Calculated properties

Mg2TaNbN4 in P2/m was studied in r2SCAN, where its unit cell volume equals 83.20 Å³, its number of formula units Z equals 1 and its volume per atom equals 10.40 Å³. Within r2SCAN, Ru2AgGe in #194 is found to have a unit cell volume of 118.8 Å³ and a number of formula units Z of 2. Within PBEsol, SrAgSeH in #129 is found to have a unit cell volume (8 atoms) of 152.6 Å³. germanium arsenide in #12 was studied in r2SCAN, where its unit cell volume (Z = 12) equals 622.1 Å³ and its volume per atom equals 25.92 Å³.